r²SCAN gives ScCo2IrB (space group #123) an interband contribution to ε2 at 0.5 eV of 23, an interband contribution to ε2 at 0.75 eV of 26, an interband contribution to ε2 at 1 eV of 27, an interband contribution to ε2 at 1.25 eV of 20, an interband contribution to ε2 at 1.5 eV of 24 and an interband contribution to ε2 at 2 eV of 23.
r²SCAN predicts that Fe7GaN2 (space group #225) has an interband contribution to ε2 at 3 eV of 16 and an interband contribution to ε2 at 5 eV of 9.2.
r²SCAN predicts that RuAgP (space group #129) has an interband contribution to ε2 at 3 eV of 12 and an interband contribution to ε2 at 5 eV of 11.
r²SCAN predicts that Zr4MoC5 (space group R-3m) has an interband contribution to ε2 at 3 eV of 12 and an interband contribution to ε2 at 5 eV of 11.
r²SCAN predicts that Sc4Ru2ZnGa (space group #166) has an interband contribution to ε2 at 3 eV of 12 and an interband contribution to ε2 at 5 eV of 10.
r2SCAN+rVV10 gives Y8ZnAs3Te4 (space group #166) an interband contribution to ε2 at 3 eV of 8.1 and an interband contribution to ε2 at 5 eV of 9.7.
r²SCAN gives MgZr2N (space group #160) an interband contribution to ε2 at 0.5 eV of 21, an interband contribution to ε2 at 0.75 eV of 24, an interband contribution to ε2 at 1 eV of 22, an interband contribution to ε2 at 1.25 eV of 24, an interband contribution to ε2 at 1.5 eV of 23 and an interband contribution to ε2 at 2 eV of 15.
r²SCAN predicts that Ba2Pd6InP (space group R-3m) has an interband contribution to ε2 at 3 eV of 9.2 and an interband contribution to ε2 at 5 eV of 4.6.